Simulation summary

Fr2LiGdI6 in Fm-3m; r2SCAN+rVV10; Li–I nearest-neighbor distance 2.95 Å; Gd–I nearest-neighbor distance 3.02 Å; Fr–I nearest-neighbor distance 4.22 Å
Sm2ZrS5 in Pnma; r2SCAN meta-GGA; Zr–S nearest-neighbor distance 2.54 Å; Sm–S nearest-neighbor distance 2.86 Å
CsK2LaCl6 in R3; r2SCAN+rVV10; La–Cl nearest-neighbor distance 2.80 Å; K–Cl nearest-neighbor distance 3.03 Å; Cs–Cl nearest-neighbor distance 3.35 Å
NaCa2LaSe4 in P2/m; r2SCAN+rVV10; Ca–Se nearest-neighbor distance 2.95 Å; La–Se nearest-neighbor distance 2.97 Å; Na–Se nearest-neighbor distance 2.97 Å
Hf3Zn2Al3 in Cmcm; r2SCAN meta-GGA; Zn–Al nearest-neighbor distance 2.44 Å; Hf–Al nearest-neighbor distance 2.80 Å
Pu2Rh3As in R-3m; r2SCAN meta-GGA; Rh–As nearest-neighbor distance 2.53 Å; NN Pu–Pu separation 2.80 Å
TiV2Au in Ama2; r2SCAN meta-GGA; Ti–V nearest-neighbor distance 2.47 Å; NN V–V separation 2.47 Å; Ti–Au nearest-neighbor distance 2.75 Å
K2TiBr4Cl2 in C2/m; r2SCAN+rVV10; Ti–Cl nearest-neighbor distance 2.32 Å; Ti–Br nearest-neighbor distance 2.52 Å; K–Cl nearest-neighbor distance 3.18 Å
KNpF6 in R-3m; r2SCAN+U; Np–F nearest-neighbor distance 2.07 Å; K–F nearest-neighbor distance 2.64 Å
BaPdGa in Pbcm; r2SCAN meta-GGA; Pd–Ga nearest-neighbor distance 2.62 Å; Ba–Pd nearest-neighbor distance 3.12 Å
LaYSe3 in Pnma; r2SCAN+rVV10; Y–Se nearest-neighbor distance 2.87 Å; La–Se nearest-neighbor distance 2.98 Å
C14H14B2N2O12Pt in P-1; r2SCAN+rVV10; Pt–O nearest-neighbor distance 2.02 Å
La2Au3Si3 in Pmmn; r2SCAN meta-GGA; NN Si–Si separation 2.38 Å; Au–Si nearest-neighbor distance 2.46 Å; La–Au nearest-neighbor distance 3.28 Å; La–Si nearest-neighbor distance 3.28 Å
Y3Mg3PtGa2 in P-62m; r2SCAN meta-GGA; Mg–Pt nearest-neighbor distance 2.77 Å; Mg–Ga nearest-neighbor distance 2.84 Å; Y–Pt nearest-neighbor distance 3.00 Å
Ba2InGe2 in C2/m; r2SCAN meta-GGA; NN Ge–Ge separation 2.50 Å; In–Ge nearest-neighbor distance 2.78 Å; Ba–Ge nearest-neighbor distance 3.33 Å
Sc3PdCu8 in P3m1; r2SCAN meta-GGA; NN Cu–Cu separation 2.41 Å; Sc–Cu nearest-neighbor distance 2.73 Å; Pd–Cu nearest-neighbor distance 2.80 Å
CsK2In3Cl6 in C2/m; r2SCAN+rVV10; In–Cl nearest-neighbor distance 2.75 Å; K–Cl nearest-neighbor distance 2.98 Å; Cs–Cl nearest-neighbor distance 3.33 Å
Sr3Pt2Sn7 in Cmmm; r2SCAN meta-GGA; Pt–Sn nearest-neighbor distance 2.62 Å; Sr–Sn nearest-neighbor distance 3.36 Å
Zr3RhCu2Al3 in P-62m; r2SCAN meta-GGA; Cu–Al nearest-neighbor distance 2.52 Å; Rh–Al nearest-neighbor distance 2.59 Å; Zr–Rh nearest-neighbor distance 2.74 Å
Hf2TiBi2 in Cmc21; r2SCAN meta-GGA; Hf–Bi nearest-neighbor distance 2.96 Å; Ti–Bi nearest-neighbor distance 2.97 Å; Hf–Ti nearest-neighbor distance 3.01 Å
CaAg2NiF6 in Pmmn; r2SCAN+U; Ni–F nearest-neighbor distance 1.98 Å; Ca–F nearest-neighbor distance 2.21 Å; Ag–F nearest-neighbor distance 2.42 Å
Pd3AuSb6Te2 in R-3; r2SCAN meta-GGA; Pd–Sb nearest-neighbor distance 2.71 Å; Pd–Te nearest-neighbor distance 2.73 Å; Au–Sb nearest-neighbor distance 2.78 Å
Ni2RhPt3 in P4/mmm; r2SCAN meta-GGA; Ni–Pt nearest-neighbor distance 2.62 Å; NN Rh–Rh separation 2.71 Å
Tl5PaS4 in C2/m; r2SCAN+rVV10; Pa–S nearest-neighbor distance 2.72 Å; Tl–S nearest-neighbor distance 2.92 Å
LiGeN in P63mc; r2SCAN+rVV10; Ge–N nearest-neighbor distance 1.98 Å; Li–N nearest-neighbor distance 2.16 Å
Fe4As3 in C2/m; r2SCAN meta-GGA; Fe–As nearest-neighbor distance 2.47 Å
PtCuSb4 in P21/c; r2SCAN meta-GGA; Cu–Sb nearest-neighbor distance 2.67 Å; Pt–Sb nearest-neighbor distance 2.69 Å
C10H8AgCuN5O8 in P-1; r2SCAN+rVV10; Cu–N nearest-neighbor distance 1.95 Å; Ag–N nearest-neighbor distance 2.21 Å
CoRh4Ir4 in I4/mmm; r2SCAN meta-GGA; Co–Rh nearest-neighbor distance 2.65 Å; NN Ir–Ir separation 2.66 Å
Cu3SiO4 in I-42m; r2SCAN meta-GGA; Si–O nearest-neighbor distance 1.64 Å; Cu–O nearest-neighbor distance 2.03 Å
C28H32ClCuN8S4 in I-4; r2SCAN+rVV10; Cu–S nearest-neighbor distance 2.29 Å
Pt4GeSi3 in Pm; r2SCAN meta-GGA; Pt–Si nearest-neighbor distance 2.40 Å; Pt–Ge nearest-neighbor distance 2.50 Å